Calculated properties

## Cu2Si (No. 71), (001) facet, terminated by Cu over Si
r2SCAN results
workfunction: 4.31 eV

## Ba3Zn4Al4 (I-43m)
r2SCAN results
intensity reflection coefficient at 450 nm: 56 %
intensity reflection coefficient at 550 nm: 56 %
intensity reflection coefficient at 633 nm: 52 %
intensity reflection coefficient at 650 nm: 51 %

## Au3Rb2 (No. 71)
r2SCAN results
D(EF): 0.19 per eV per atom

## BiMgO6Rh2 (No. 146)
r2SCAN results
DOS at EF with SOC: 0.43 per eV per atom

## NaScTiO4 (Pmc21)
r2SCAN+rVV10 results
minimum energy spacing between the highest and second-highest valence bands near the band edge: 0.00 eV
mh* along the lightest direction: 0.93 m_e
mh* along the heaviest direction: 6.01 m_e
energy separation between the VBM and the opposite-spin valence band edge: 0.00 eV
VB1–VB2 splitting at the VBM: 0.11 eV

## Cu2GeTeS2 (Imm2), gap: own, wavelength: 365, period: 100, width: 30, height: 150
r2SCAN, with independent particles results
Re(ñ) of the film at 365 nm: 3.00
k_film(365 nm): 1.53

## CoO12P4 (No. 2)
r2SCAN+U shifted to the HSE06 gap results
computed absorption onset relative to the band gap: 0.01 eV
photon energy at which the direct absorption coefficient reaches 10 μm⁻¹: 2.32 eV
589 nm absorption coefficient due to k-conserving transitions: 0.00 per μm
theoretical maximum power conversion efficiency of a 0.5 μm thick solar cell from direct absorption: 16.4 %

## CTe2 (No. 167)
PET-OMAD-S+D3(BJ) (machine-learned potential) results
cell volume per atom: 22.5 Å³ per atom

## BeZnSe2, (010) film, about 8 Å thick ({110} on the underlying cubic axes)
PBEsol results
unit-cell edge length a: 3.793 angstrom
unit-cell edge length b: 5.379 angstrom
mean nearest-neighbour (NN) spacing: 2.262 angstrom
vertical distance between the top and bottom atoms: 5.909 angstrom

## IrSi3As2 (P1), at 600 K
r2SCAN results
phonon thermal conductivity: 8.1 W/(m·K)
isotopically pure lattice thermal conductivity: 8.2 W/(m·K)
lattice thermal conductivity including grain-boundary scattering (100 nm grains): 4.6 W/(m·K)
thermal diffusivity of the lattice: 3.7 mm²/s
CV/V: 2.20 MJ/(m³ K)
anharmonic phonon linewidth as a percentage of phonon frequency (weighted by heat capacity): 0.98

## As2SeTeZr2 (No. 44)
r2SCAN results
heat of formation: -1.11 eV/atom

## Ni2RuSi2 (No. 139)
SevenNet-0 (machine-learned potential) results
remark: without LO-TO splitting
highest Γ-point phonon frequency: 559 1/cm

## Al2Ca2O5 (No. 69)
r2SCAN results
pressure coefficient of the band gap dE_g/dP: 20.3 meV/GPa
computed volume deformation potential of the band gap aV: -2.93 eV
computed volume deformation potential of the minimum direct band gap: -2.93 eV
bulk modulus (K): 144 GPa

## Y2C3N6 (C2/m)
PBEsol results
heat of formation: -0.88 eV/atom

## Co2LaSiSn (No. 107)
r2SCAN results
remark: without LO-TO splitting
highest Γ-point phonon frequency: 381 1/cm

## ullmannite-type BiIrSe, hole transport
r2SCAN + spin-orbit coupling results
remark: The undoped crystal's own electrons and holes change the coefficient by 10 μV/K or more up to 10¹⁸ per cm³ at 600 K and up to 10¹⁹ at 900 K, and the second set's often at heavier doping and lower temperature too. Those values hang on the gap, and on giving electrons and holes the same relaxation time. r2SCAN usually makes a gap too narrow. HSE06 gives these bands a gap of 1.00 eV
Seebeck coefficient α for a doping density of 1e+18/cm³ at 600 K: 552 μV K⁻¹
Seebeck coefficient α for a doping density of 1e+19/cm³ at 600 K: 427 μV K⁻¹
Seebeck coefficient α for a doping density of 1e+20/cm³ at 600 K: 236 μV K⁻¹
Seebeck coefficient α for a doping density of 1e+21/cm³ at 600 K: 80 μV K⁻¹